Computed values

At the rVV10 level, PbSnO3 in P4mm (remark: doubtful) shows a cell volume of 72.20 Å³ and a number of atoms in the cell of 5.

At the SevenNet-l3i5+D3(BJ) (machine-learned potential) level, Al3N4Y in #12 shows a cell volume (Z = 4) of 316.8 Å³.

At the PBE level, mercury(II) sulfide (HgS) in #186 shows a cell volume (Z = 10) of 538.0 Å³ and a volume per atom of 26.90 Å³.

At the PBEsol level, Co4Ge2Hf2Si2Zr in #71 shows a cell volume of 306.2 Å³ and a number of atoms in the cell of 22.

At the LAK level, KP3Zn4 in #166 shows a cell volume (hexagonal axes) of 493.4 Å³, a number of formula units Z of 3 and a volume per atom of 20.56 Å³.

According to PET-OMAD-S (machine-learned potential), matlockite-type ClFSr has a cell volume of 115.3 Å³ and a number of atoms in the cell of 6.

According to PBEsol, BInSb2 in #156 has a cell volume (4 atoms) of 101.2 Å³.

At the LDA level, CN4Ti5 in #166 shows a cell volume (hexagonal axes) of 276.7 Å³ and a number of atoms in the cell of 30.

At the r2SCAN+rVV10 level, As2Te4Zr5 in #12 shows a cell volume (Z = 2) of 544.9 Å³.

At the r2SCAN+U level, F6K2PuTl in #14 shows a cell volume (Z = 2) of 406.4 Å³.

According to r2SCAN, FeMn3Se6 in #146 has a cell volume (hexagonal axes, 30 atoms) of 618.0 Å³ and a volume per atom of 20.60 Å³.

According to r2SCAN, Hf2N6NbZr3 in #189 has a cell volume (Z = 1) of 139.9 Å³ and a volume per atom of 11.65 Å³.

At the GFN1-xTB (tight binding) level, ordered Si0.25Ge0.75 in #187 shows a cell volume (8 atoms) of 189.7 Å³.

According to PBEsol, ordered Si0.5Ge0.5 in #58 has a cell volume of 169.9 Å³, a number of atoms in the cell of 8 and a volume per atom of 21.23 Å³.

According to AM05, caesium tetrachlorocuprate (Cs2CuCl4) in #62 has a cell volume of 959.6 Å³ and a number of atoms in the cell of 28.

According to rVV10, C32H22Br2O2 in P-1 has a cell volume of 587.2 Å³, a number of formula units Z of 1 and a volume per atom of 10.12 Å³.

According to PBEsol, B2IrMo2 in #58 has a cell volume (20 atoms) of 221.0 Å³.

At the r2SCAN+rVV10 level, MnNiSe2 in P-4m2 (remark: doubtful: it relaxed to a cell whose proportions differ from the given one's by over 8%) shows a cell volume (4 atoms) of 83.10 Å³.

According to r2SCAN+D3(BJ)-ATM, chalcopyrite MgP2Sn has a cell volume of 395.6 Å³ and a number of atoms in the cell of 16.

At the r2SCAN+rVV10 level, Cs2SbCl7 in Fm-3m shows a cell volume of 1278 Å³ and a number of atoms in the cell of 40.

At the HSE06 level, In5Ni2 in #12 shows a cell volume of 288.4 Å³ and a number of atoms in the cell of 14.

According to PBEsol, Al3As6BGaIn in #8 has a cell volume of 526.4 Å³ and a number of atoms in the cell of 24.

At the r2SCAN+U level, CaGeO5Ti in #15 shows a cell volume of 387.5 Å³ and a number of formula units Z of 4.

At the r2SCAN+D3(BJ)-ATM level, Ag2AuF6K3 in #12 shows a cell volume (24 atoms) of 491.1 Å³.